Sc8IrSn2 [C2/m, No. 12] by r²SCAN → total DOS at the Fermi energy calculated with SOC 0.71 per eV per atom
La2Mn3FeSi4 [P-4m2, No. 115] by r²SCAN → stiffness matrix element C11 179 GPa, stiffness matrix element C12 33.0 GPa, stiffness matrix element C13 59.1 GPa, stiffness matrix element C33 165 GPa, stiffness matrix element C44 87.9 GPa, stiffness matrix element C66 75.6 GPa
Sc3Sb2P [Fddd] by r²SCAN → first-neighbor distance r(Sc–P) 2.71 Å, first-neighbor distance r(Sc–Sb) 2.86 Å
Mg2ScPd3 [P4/mmm] by GGA-PBEsol → compression modulus 108 GPa
CaNiSb [I41md, No. 109] by r²SCAN → ρ × λ (worst axis) 21.0 ×10⁻¹⁶ Ω m²
Sb16Te3(0001) [R-3m, No. 166] by r²SCAN+rVV10 → surface formation energy 0.22 J/m^2
Sr3LaFe2O8 [Amm2, No. 38] by r²SCAN+U → n(O 2p) per atom summed over filled states 5.1, occupied O 2p band centre relative to the VBM -2.53 eV
amorphous In46Zn35Sn19 oxide by r²SCAN+rVV10 (remark: a learned potential made the glass; this method failed its lab check; its conductivities tend to be low) → thermal conductivity at 600 K from Allen-Feldman theory 0.903 W/(m·K)
orthorhombic I [Cmce] by r²SCAN0 → high-frequency relative permittivity 5.68
ordered Mg0.75Cd0.25O [Pmmm, No. 47] by MVS → computed direct band gap 3.784 eV
corundum-type In2O3 [R-3c] by r²SCAN → a-axis CTE at 300 K 5.7 ×10⁻⁶ K⁻¹, αb (300 K) 5.7 ×10⁻⁶ K⁻¹, αc(300 K) 7.3 ×10⁻⁶ K⁻¹ [measured: In2O3 (Ia-3): linear thermal expansion coefficient = 7.2 10⁻⁶/K (300 to 1273 K)]
Ti4W2C3As3 [C2/c, No. 15] by r²SCAN → Ti 3d projected DOS at the Fermi level (states/eV per Ti atom) 0.52, W 5d projected DOS at the Fermi level (states/eV per W atom) 0.46, C 2p projected DOS at the Fermi level (states/eV per C atom) 0.053, As 4s projected DOS at the Fermi level (states/eV per As atom) 0.009, As 4p projected DOS at the Fermi level (states/eV per As atom) 0.086
stannite Cu2ZnSnSe4 by r²SCAN → stiffness matrix element C11 85.4 GPa, stiffness matrix element C12 54.0 GPa, stiffness matrix element C13 53.2 GPa, stiffness matrix element C33 86.5 GPa, stiffness matrix element C44 37.0 GPa, stiffness matrix element C66 37.8 GPa
Ba3Ag2Sn4 [C2/m] by r²SCAN → mean Bader basin volume V_Bader of Ba 30.4 Å3, mean Bader basin volume V_Bader of Ag 30.2 Å3, mean Bader basin volume V_Bader of Sn 38.2 Å3
Th2Se3 [Pnma, No. 62] by r²SCAN+rVV10 → total spin magnetic moment with spin-orbit coupling 0.25 μB per formula unit
MgPd7As2Te2 [I4/mmm, No. 139] by r²SCAN → ħω_p (intraband, unscreened) 4.27 eV, minimum unscreened plasma energy over polarizations 2.92 eV, lowest plasmon energy 15.25 eV, −Re(ε)/Im(ε) at a wavelength of 633 nm 0.57, solar-weighted absorptance of an optically thick sample 32 %, fraction of daylight transmitted by a 10-nm-thick film 24 %